Simulation summary

crystal	symmetry	theory	magnetization M [Bohr magnetons per atom]
tetragonal CrHf2Si2	P4/mbm	DFT (r2SCAN)	0.0
Pd2MnGa	Fm-3m	WC	1.0